DFT results

YAgIn$_{2}$ [P4/mmm] by DFT (r2SCAN) -> product of resistivity and electron mean free path along the least favourable axis 13.8 ×10⁻¹⁶ Ω m²
Ti4IrAg [P4/mmm] by DFT (r2SCAN) -> product of resistivity and electron mean free path along the least favourable axis 27.6 ×10⁻¹⁶ Ω m²
Mg$_{4}$Ni$_{3}$In$_{8}$ [P-4m2] by DFT (r2SCAN) -> product of resistivity and electron mean free path along the least favourable axis 16.6 ×10⁻¹⁶ Ω m²
Y$_{5}$AuGa$_{4}$ [P4/mmm] by DFT (r2SCAN) -> product of resistivity and electron mean free path along the least favourable axis 56.5 ×10⁻¹⁶ Ω m²
La$_{2}$TaN$_{3}$ [C2/c] by DFT (r2SCAN) -> product of resistivity and electron mean free path along the least favourable axis 155 ×10⁻¹⁶ Ω m²
Pd$_{6}$ZnAl [Cmmm] by DFT (r2SCAN) -> product of resistivity and electron mean free path along the least favourable axis 15.7 ×10⁻¹⁶ Ω m²
Pd7SnSb2As2 [I4/mmm] by DFT (r2SCAN) -> product of resistivity and electron mean free path along the least favourable axis 200 ×10⁻¹⁶ Ω m²
Mg$_{4}$Rh$_{3}$Au [R-3m] by DFT (r2SCAN) -> product of resistivity and electron mean free path along the least favourable axis 12.0 ×10⁻¹⁶ Ω m²
Y$_{6}$Ge$_{2}$SbS$_{3}$ [C2/m] by DFT (r2SCAN) -> product of resistivity and electron mean free path along the least favourable axis 48.3 ×10⁻¹⁶ Ω m²
Ag$_{3}$Au$_{4}$Ga [Immm] by DFT (r2SCAN) -> product of resistivity and electron mean free path along the least favourable axis 12.3 ×10⁻¹⁶ Ω m²
Mg(BF$_{4}$)$_{3}$ [P6$_{3}$/m] by r2SCAN+rVV10 -> product of resistivity and electron mean free path along the least favourable axis 815 ×10⁻¹⁶ Ω m², spin polarization of the current -100 %
W$_{3}$GaAl$_{3}$Ge$_{2}$ [C2] by DFT (r2SCAN) -> product of resistivity and electron mean free path along the least favourable axis 43.1 ×10⁻¹⁶ Ω m²